Compound & Space group & Functional & Remark & Result \\
\hline
Y6Cr2InN3 (yttrium chromium indium nitride) & C2/m, monoclinic & HSE & not the ground state & cell volume V (24 atoms) 497.9 Å³; volume per atom 20.75 Å³ \\
intermetallic YTiMoIr2 & I-4m2, tetragonal & r²SCAN & - & conventional cell volume 192.3 Å³; number of atoms in the cell 10; volume per atom 19.23 Å³ \\